Calculated properties

We ran LDA+U on Cs3CuF6 (space group P-1) (remark: another spin order may be lower) and found that its total spin moment is 2.0 μB/formula unit. We ran r2SCAN on Li8Pb3 (space group R-3m) and found that its total magnetic moment is 0.00 μB per formula unit. When Rh₆Te (space group P4/mmm) is calculated with PBE, the total spin moment is 0.00 μB per formula unit. When SrCa₃O₄ (space group I4/mmm) is calculated with HSE06, the total magnetic moment is 0.00 μB per formula unit.